- Al4BN4As in R3m: MACE-MPA-0 (machine-learned potential) conventional cell volume (hexagonal axes) 364.3 Å³, number of atoms in the cell 30
- cubic Sc$_4$PN$_3$ in #221: HSE06 hybrid DFT conventional cell volume 106.1 Å³, number of atoms in the cell 8, volume per atom 13.26 Å³